{"compound": "K2NaScAs2", "space_group": "Ibam", "method": "r²SCAN+rVV10", "energy of formation [eV/atom]": -0.93}